Calculated properties

Mg2CrNb2O8 (P21/c) by r2SCAN+U -> cell volume (Z = 2) 290.9 Å³
K₈Sb₃ (#164) by r2SCAN meta-GGA -> volume of the conventional unit cell 453.0 Å³, number of formula units Z 1
Mg2Pt2BiSb (P21/m) by r2SCAN meta-GGA -> unit cell volume 254.2 Å³, number of atoms in the cell 12
Ga₂Hf (#191) by DFT (PBEsol) -> unit-cell volume 50.62 Å³, number of atoms in the cell 3, volume per atom 16.87 Å³
GeTe (#63) by r2SCAN+rVV10 -> unit cell volume (8 atoms) 247.0 Å³, volume per atom 30.87 Å³
Hg₄SrF₁₂ (#204) by r2SCAN meta-GGA -> conventional cell volume 636.8 Å³, number of formula units Z 2
Mg₅Se₂Te₃ (#119) by r2SCAN meta-GGA -> cell volume V 611.6 Å³, number of formula units Z 2, volume per atom 30.58 Å³
Bi₂Te₃ (#166) by PET-OMat-S+D3(BJ) (machine-learned potential) -> unit cell volume (hexagonal axes, 15 atoms) 507.6 Å³, volume per atom 33.84 Å³
Mg₄Ge₄Te₃SSe₄ (#1) by PET-OMat-S (machine-learned potential) -> volume of the conventional unit cell 384.3 Å³, number of formula units Z 1
NiLuSi₃ (#65) by MS2 -> unit cell volume (Z = 4) 309.2 Å³, volume per atom 15.46 Å³
In2GaAlP4 (Cm) by MACE-MPA-0 (machine-learned potential) -> unit cell volume (16 atoms) 378.0 Å³
InGaAl8P10 (Cm) by GFN1-xTB (tight binding) -> unit cell volume (40 atoms) 881.9 Å³